When Ce2Tc (I4/mmm) is calculated with r2SCAN, the unit cell volume is 124.3 Å³ and the number of formula units Z is 2. We ran PET-OMat-S (machine-learned potential) on RbCrSe2 (R-3m) and found that its unit cell volume (hexagonal axes, Z = 3) is 303.6 Å³. When trigonal selenium is calculated with PBE+D3(BJ), the unit cell volume (3 atoms) is 73.30 Å³. When CaGeSe2 (R-3m) is calculated with PBEsol, the unit cell volume (hexagonal axes, 12 atoms) is 285.0 Å³.